{"compound": "non-crystalline silicon-nitrogen-oxygen (40 at.% Si, 40 at.% N and 20 at.% O)", "system": "Na_i center, site average", "method": "DFT-HSE06", "remark": "this method missed its lab check in oxides; a learned potential made the glass; only 1 of 6 sites gave a value", "ε_vert(0→+1) − E_VBM [eV]": -0.15, "vertical trap depth below the conduction band edge for q = 0 → +1 [eV]": 4.38}
{"compound": "non-crystalline zirconium-oxygen (33.3 at.% Zr and 66.7 at.% O)", "system": "Br_i center, site average", "method": "DFT-HSE06", "remark": "this method missed its lab check; a learned potential made the glass; only 3 of 6 sites gave a value", "ε_vert(+1→0) − E_VBM [eV]": 5.02, "vertical trap depth below the conduction band edge for q = +1 → 0 [eV]": 0.14}